mercury zirconium sulfide (HgZrS2) in R-3m, no. 166, temperature: 300
functional: Boltzmann equation in r²SCAN
mean width of the phonons, as a share of their frequency, in r2SCAN with dispersion forces at 300 K: 24.0 %

Hg2TeI2 in P212121, temperature: 300
functional: Boltzmann equation in r²SCAN+rVV10
mean width of the phonons, as a share of their frequency, in r2SCAN with dispersion forces at 300 K: 23.0 %